DFT results

NaCaPtH<sub>6</sub> (F-43m) / r2SCAN / net moment: 0.00 μB/atom
full-Heusler MgPd<sub>2</sub>Sb / r2SCAN / share of sunlight that a flat surface absorbs: 43 % / plasmonic quality −ε1/ε2 at 633 nm: 0.00 / reflectance at 633 nm: 39 % / transmittance of daylight through a film 10 nm thick: 27 % / contrast of the reflectance between polarisations at 633 nm: 0 points / ratio of the second-greatest to the greatest of the three principal plasma energies: 1
Sc<sub>2</sub>CN (R-3m) / r2SCAN / density: 3.98 g/cm³ / energy above competing phases: 204 meV/atom / cohesive energy: 6.30 eV/atom / states at Fermi level: 0.42 per eV per atom
GeAsTe (R3m) / r2SCAN / net moment: 0.00 μB/atom